BLYP run on wurtzite AgI finished: bulk elastic modulus = 20 GPa; vs measured: bulk modulus = 23.84 GPa (wurtzite, 298 K, adiabatic, Hill average of measured single-crystal constants, ultrasonic pulse)
MACE-MPA-0 (machine-learned potential) run on Y2ZrP3 (I4/mmm) finished: bulk elastic modulus = 104 GPa
PBEsol run on Ni2NbSi2 (I4/mmm) finished: bulk elastic modulus = 209 GPa
MACE-MPA-0 (machine-learned potential) run on BaZnO2 (P3121) finished: bulk elastic modulus = 79 GPa
r2SCAN run on CoMo5Nb6 (Immm) finished: bulk elastic modulus = 215 GPa
r2SCAN+rVV10 run on SmNaCs2Cl6 (Fm-3m) finished: bulk elastic modulus = 24 GPa
r2SCAN+rVV10 run on CdMgK2Sb2 (P-4m2) finished: bulk elastic modulus = 27 GPa
r2SCAN run on CuIrTi2Ge2 (I-42d) finished: bulk elastic modulus = 153 GPa